Calculated properties

[r2SCAN+rVV10 with HSE06 band edges] hexagonal InGaO₃ (0001)/hexagonal GaN (0001)A heterojunction: valence offset (film less substrate) = -0.39 eV, conduction offset (film less substrate) = -0.30 eV
[PET-OMAD-S (machine-learned potential)] MgPt2Al [P4/mmm], on the lattice of MgAu2Al: lowest optical phonon at the zone centre (negative if imaginary) = 61.85 cm⁻¹
[r²SCAN] Heusler TiCo₂Ge, (331) surface: surface energy = 2.4 J/m²
[r²SCAN] Y6Rh2Au [Immm]: nearest neighbours (Rh–Rh) = 2.62 Å, nearest neighbours (Y–Rh) = 2.72 Å, nearest neighbours (Y–Au) = 3.06 Å
[a dielectric-dependent hybrid with spin–orbit coupling] interface of BaₓSr₁₋ₓTiO₃ (x = 0.5) with PbZrₓHf₁₋ₓO₃ (x = 0.25), pseudomorphic on PrScO₃(001): hole barrier from the first layer into the second = -0.397 eV, computed first layer's gap = 3.161 eV, computed second layer's gap = 2.941 eV
[r²SCAN] strontium titanium oxide (SrTiO₃) [P2₁/m]: hole mass (at 12° from the normal to the ab plane) = 1.8 m_e, hole mass (along b) = 1.9 m_e, hole mass (at 12° from a) = 14 m_e
[r²SCAN] caustic potash (KOH) [P2₁/c], (112̄) surface, outermost layer H, subsurface O, from the bulk band edges: surface ionization energy = 4.4 eV
[r²SCAN] Ga₂₁Rh₄ [Cmce]: electrons per atom (filled shells, Rh 4d) = 8.3, band centre from the Fermi level (filled shells, Rh 4d) = -3.29 eV, electrons per atom (filled shells, Ga 4s) = 1.1, band centre from the Fermi level (filled shells, Ga 4s) = -6.36 eV, electrons per atom (filled shells, Ga 4p) = 1.9, band centre from the Fermi level (filled shells, Ga 4p) = -4.13 eV